We ran r2SCAN meta-GGA on Y2Pt3ZnGe4 (space group P-4m2) and found that its elastic constant (C11) is 172 GPa, its elastic constant (C12) is 88.0 GPa, its elastic constant (C13) is 125 GPa, its elastic constant (C33) is 181 GPa, its elastic constant (C44) is 40.2 GPa and its elastic constant (C66) is 38.5 GPa.
When GePO3F (space group P2_1/c, no. 14) (T/K = 300) is calculated with r2SCAN+rVV10, the median speed (heat carriers along the best direction) is 2.2 km/s and the median lifetime (heat carriers along the best direction) is 4.4 ps.
When FeNiRhCu (space group F-43m, no. 216) is calculated with r2SCAN meta-GGA, the states at the Fermi level per eV per atom of its element (Fe 3d) is 0.21, the states at the Fermi level per eV per atom of its element (Ni 3d) is 0.35, the states at the Fermi level per eV per atom of its element (Rh 4d) is 0.34 and the states at the Fermi level per eV per atom of its element (Cu 3d) is 0.17.
We ran r2SCAN + spin-orbit coupling on AgScCr2O8·2H2O (space group P-1, no. 2) (remark: The undoped crystal's own electrons and holes change the coefficient by 10 μV/K or more up to 10¹⁸ per cm³ at 900 K, and the second set's often at heavier doping and lower temperature too. Those values hang on the gap, and on giving electrons and holes the same relaxation time. r2SCAN usually makes a gap too narrow. HSE06 gives these bands a gap of 2.81 eV; The holes are so heavy that they may hop rather than move in bands, which the calculation assumes) and found that its undoped Seebeck coefficient (900 K) is -760 μV/K.
We ran optB88-vdW on a (100) slab of Pd7InSb2 (space group I4/mmm, no. 139) (4.0 Å thick layer) and found that its work function is 4.83 eV.
We ran r2SCAN+rVV10 on Rb3UPu2Te6 (space group C2/m, no. 12) and found that its magnetisation is 0.33 T.
We ran r2SCAN meta-GGA on MnRuAl12 (space group Amm2, no. 38) and found that its density is 3.72 g/cm³ and its hydrostatic bulk modulus is 107 GPa.
We ran r2SCAN meta-GGA on SmRhIn2 (space group Cmcm, no. 63) and found that its states at the Fermi level is 0.53 per eV per atom.
We ran r2SCAN meta-GGA on CaBiF5 (space group P2_1/c, no. 14) and found that its nearest neighbours (Bi–F) is 2.17 Å and its nearest neighbours (Ca–F) is 2.25 Å.
When LaZr2Co9 (space group R-3m, no. 166) is calculated with r2SCAN meta-GGA, the log moment slope with log volume is 1.29 and the hydrostatic bulk modulus is 133 GPa.
When the (011) surface of Ba3Ag4Bi4 (space group Immm) (ending in Ba over Ag and Bi) is calculated with r2SCAN+rVV10, the work function is 3.55 eV.
We ran r2SCAN+rVV10 with HSE06 band edges on In vacancy in CuMgInTe3 (space group Cm) and found that its transition level above valence band (-2/-3) is 1.18 eV and its transition level below conduction band (-2/-3) is 0.24 eV.